Simulation summary

formula & symmetry & functional & result \\
\hline
Rb2TlPO4 & I-42m, No. 121 & HSE06 hybrid DFT & unit cell volume 319.9 Å³; number of atoms in the cell 16; volume per atom 19.99 Å³ \\
manganese distannide & I4/mcm, No. 140 & DFT (PBEsol) & unit cell volume 225.0 Å³; number of formula units Z 4 \\
CoNiSi4 & P4/nmm, No. 129 & DFT (PBEsol) & unit cell volume 152.9 Å³; number of atoms in the cell 12; volume per atom 12.74 Å³ \\
RbRh(SO4)2 & C2/m & r2SCAN meta-GGA & unit cell volume 339.4 Å³; number of atoms in the cell 24 \\